Compound, Symmetry, Case, Method, Remark, Result
orthorhombic disilicon dinitride oxide, No. 36, B–N complex (BSi–NO), HSE, -, magnetic moment (q = +1) 1 μ_B; magnetic moment (q = 0) 2 μ_B; magnetic moment (q = -1) 1 μ_B; magnetic moment (q = -2) 0 μ_B
beta-gallia, No. 12, F–N complex (FO–NO), HSE, -, magnetic moment (q = +2) 0 μ_B; magnetic moment (q = +1) 1 μ_B; magnetic moment (q = 0) 0 μ_B
B3 aluminium arsenide, -, Te–Te complex (TeAs–TeAs), HSE, -, magnetic moment (q = +2) 0 μ_B
wurtzite AlN, P63mc, O on N's site next to Ti on Al's site, HSE, -, magnetic moment (q = +2) 0 μ_B; magnetic moment (q = +1) 1 μ_B; magnetic moment (q = 0) 2 μ_B; magnetic moment (q = -1) 3 μ_B
CaF2, Fm-3m, vacancy of Ca next to a vacancy of F, HSE, the host may rearrange around v_Ca–v_F(+2); a lower state of v_Ca–v_F(+2) may be missing, magnetic moment (q = +2) 1 μ_B
orthorhombic hafnium dioxide, No. 29, vacancy–H complex (v_Hf–Hᵢ), HSE, -, magnetic moment (q = -1) 0 μ_B; magnetic moment (q = -3) 0 μ_B
β-trisilicon tetranitride, -, B–vacancy complex (BSi–VN), HSE, B_Si–v_N(-4) can rearrange into a lower defect; the host may rearrange around B_Si–v_N(-4); B_Si–v_N(-4) may not be converged, magnetic moment (q = -4) 0 μ_B
α-aluminium oxide, No. 167, Ge–Mg complex (GeAl–MgAl), HSE, some electrons of Ge_Al–Mg_Al(-4) may be the host's own, magnetic moment (q = -4) 0 μ_B
cubic magnesium monoxide, No. 225, F–Ga complex (FO–GaMg), HSE, -, magnetic moment (q = +2) 0 μ_B; magnetic moment (q = 0) 0 μ_B
zinc-blende gallium monoarsenide, -, C–Ga complex (CAs–GaAs), HSE, another spin is within 0.1 eV, magnetic moment (q = +1) 0 μ_B
diamond-cubic germanium, -, F interstitial defect (Fᵢ), HSE, -, magnetic moment (q = +1) 0 μ_B; magnetic moment (q = -1) 0 μ_B
hafnium zirconate, No. 7, "F–vacancy complex (FO–VHf), ordered arrangement of the alloy atoms", HSE, F_O–v_Hf(+1) can rearrange into a lower defect; the host may rearrange around F_O–v_Hf(+1); F_O–v_Hf can rearrange into a lower defect; another spin is within 0.1 eV, magnetic moment (q = +1) 0 μ_B
zinc-blende cadmium(II) telluride, -, As–Cl complex (AsTe–ClTe), HSE, -, magnetic moment (q = 0) 0 μ_B
zinc-blende gallium monophosphide, -, Cd–Si complex (CdGa–SiGa), HSE, -, magnetic moment (q = 0) 0 μ_B
zinc-blende indium monophosphide, -, Se–vacancy complex (SeP–VP), HSE, -, magnetic moment (q = +2) 0 μ_B
hafnon (hafnium(IV) silicate), -, N–vacancy complex (NO–VO), HSE, -, magnetic moment (q = +3) 0 μ_B; magnetic moment (q = +2) 1 μ_B; magnetic moment (q = +1) 0 μ_B; magnetic moment (q = -1) 0 μ_B; magnetic moment (q = -3) 0 μ_B
cubic Sc2O3, Ia-3, F on O's site next to Mg on Sc's site, HSE, a level of F_O–Mg_Sc(-2) may be missing, magnetic moment (q = -2) 0 μ_B
m-zirconium oxide, -, La–Ta complex (LaZr–TaZr), HSE, -, magnetic moment (q = +1) 1 μ_B; magnetic moment (q = 0) 0 μ_B; magnetic moment (q = -1) 1 μ_B
zincite (zinc monoxide), -, Cu–vacancy complex (CuZn–VO), HSE, -, magnetic moment (q = +2) 1 μ_B; magnetic moment (q = +1) 0 μ_B; magnetic moment (q = -1) 0 μ_B
4H-carborundum, -, Ga–Ga complex (GaSi–GaSi), HSE, another spin is within 0.1 eV, magnetic moment (q = 0) 0 μ_B
α-quartz SiO2, P3221, F on O's site next to P on Si's site, HSE, -, magnetic moment (q = 0) 0 μ_B
hexagonal lanthanum(III) oxide, No. 164, lanthanum–oxygen divacancy (VLa–VO), HSE, the host may rearrange around v_La–v_O(+2); a lower state of v_La–v_O(+2) may be missing, magnetic moment (q = +2) 1 μ_B
2H-tungsten(IV) sulfide, -, N–Ta complex (NS–TaW), HSE, -, magnetic moment (q = 0) 0 μ_B; magnetic moment (q = -1) 1 μ_B; magnetic moment (q = -2) 0 μ_B
diamond cubic elemental silicon, -, Bi–C complex (Bi_Si–Cᵢ), HSE, the host may rearrange around Bi_Si–C_i(0), magnetic moment (q = 0) 1 μ_B
cubic Y2O3, Ia-3, F on O's site next to Zr on Y's site, HSE, -, magnetic moment (q = +2) 0 μ_B; magnetic moment (q = +1) 1 μ_B; magnetic moment (q = 0) 0 μ_B; magnetic moment (q = -1) 1 μ_B
wurtzite gallium mononitride, No. 186, Li–Be complex (Li_Ga–Beᵢ), HSE, Li_Ga–Be_i(0) can rearrange into a lower defect; Li_Ga–Be_i(0) is lower with its parts further apart; Li_Ga–Be_i can rearrange into a lower defect, magnetic moment (q = 0) 0 μ_B
CuAu-I ordered GaInAs₂, -, "C–Zn complex (CAs–ZnGa), ordered arrangement of the alloy atoms", HSE, -, magnetic moment (q = -2) 0 μ_B
molybdenite (molybdenum(IV) sulfide), No. 194, O–Ta complex (OS–TaMo), HSE, -, magnetic moment (q = -1) 0 μ_B